{"formula": "C-doped Al₁₆Ga₃₂N₄₈ under −0.5% strain", "xc": "VASP (PBEsol, Makov-Payne)", "depth of the (+/−) charge transition level [eV]": -0.442, "effective correlation energy U [eV]": 0.960, "energy for optical ionization [eV]": 0.815}